DFT results

vdW-DF2 gives trizinc diphosphide (space group R-3c) a unit cell volume (hexagonal axes, 30 atoms) of 616.5 Å³.
DFT-r2SCAN predicts that LuHfPt2Sn2 (space group I-42d) has a unit cell volume (24 atoms) of 532.8 Å³.
DFT-r2SCAN predicts that Ti4B2N (space group Pmn21) has a unit cell volume (Z = 2) of 158.8 Å³.
DFT-r2SCAN gives CoScSi (space group Pnma) a unit cell volume of 174.1 Å³, a number of formula units Z of 4 and a volume per atom of 14.51 Å³.
MACE-MPA-0 (machine-learned potential) gives Cu2O (space group Pn-3m) a unit cell volume of 79.05 Å³, a number of atoms in the cell of 6 and a volume per atom of 13.17 Å³.
LAK predicts that RhTa (space group Pm-3m) has a unit cell volume (Z = 1) of 33.29 Å³.
PET-OMat-S (machine-learned potential) gives HgMg<sub>2</sub>SeTe<sub>2</sub> (space group P1) a unit cell volume of 195.9 Å³ and a number of formula units Z of 1.
PBE0 gives Fe2O(AsO4) (space group C2/c) a unit cell volume of 384.6 Å³ and a number of atoms in the cell of 32.
DFT-PBEsol gives GeSiO<sub>4</sub> (space group P2<sub>1</sub>/c) a unit cell volume (12 atoms) of 103.4 Å³.
r2SCAN+rVV10 predicts that SnGeO<sub>4</sub> (space group Pbcn) has a unit cell volume of 251.8 Å³, a number of formula units Z of 4 and a volume per atom of 10.49 Å³.
DFT (LDA) predicts that Ta3Ir4Ga (space group C2/m) has a unit cell volume of 479.4 Å³, a number of atoms in the cell of 32 and a volume per atom of 14.98 Å³.
PET-OMat-S (machine-learned potential) predicts that PdSrTe (space group I4<sub>1</sub>md) has a unit cell volume of 332.5 Å³ and a number of formula units Z of 4.